When NbAs (Cmcm) is calculated with DFT-r2SCAN, the electronic density of states at the Fermi level N(EF) is 0.41 per eV per atom.
When SrMg₂₂Ga₆ (Fm3̄m) is calculated with DFT-r2SCAN, the electronic density of states at the Fermi level N(EF) is 0.31 per eV per atom.